Computed values

Compound, Space group, Theory, Holes' deformation potential [eV]
potassium monophosphide, #19, "strained cells' levels (r2SCAN, without spin-orbit coupling)", 1.2